DFT results

h-BN (P63/mmc), B on N's site next to C on N's site by HSE06 hybrid DFT (remark: B_N–C_N(-3) may not be converged; shallow levels aren't counted) => minimum stable defect charge q -3 e
FeF4 (No. 14) by r2SCAN+U+rVV10 => 11 component of the elastic stiffness tensor in Voigt notation 34.8 GPa, 12 component of the elastic stiffness tensor in Voigt notation 14.8 GPa, 13 component of the elastic stiffness tensor in Voigt notation 18.8 GPa, 22 component of the elastic stiffness tensor in Voigt notation 58.4 GPa, 23 component of the elastic stiffness tensor in Voigt notation 41.0 GPa, 33 component of the elastic stiffness tensor in Voigt notation 62.4 GPa
Pt5S4 (No. 14) by r2SCAN+rVV10 => shear elastic modulus 69 GPa, Young's modulus E 182 GPa
AuPdTi2La (No. 107) by HSE06 hybrid DFT => DOS within ~0.2 eV of EF 0.666 states/eV per atom
Y6Mg5Ga (Cmmm) by r2SCAN meta-GGA => 11 component of the elastic stiffness tensor in Voigt notation 97.6 GPa, 12 component of the elastic stiffness tensor in Voigt notation 5.8 GPa, 13 component of the elastic stiffness tensor in Voigt notation 39.8 GPa, 22 component of the elastic stiffness tensor in Voigt notation 97.5 GPa, 23 component of the elastic stiffness tensor in Voigt notation 37.9 GPa, 33 component of the elastic stiffness tensor in Voigt notation 64.6 GPa
GaIrTiMg (No. 216) by r2SCAN meta-GGA => hull distance 18 meV atom⁻¹, crystal binding energy relative to isolated atoms 4.72 eV per atom, density 9.30 g/cc, SOC-corrected formation energy -0.630 eV per atom
In3Sr2Ba (No. 123) by r2SCAN meta-GGA => hyperbolic bandwidth 0.00 eV, mean interband ε″ (800–2500 nm) 20
Sn2PtIrLa (No. 129), Mössbauer hyperfine parameters of 119Sn by r2SCAN meta-GGA => ⟨δ⟩ relative to CaSnO3 or SnO2 1.57 mm/s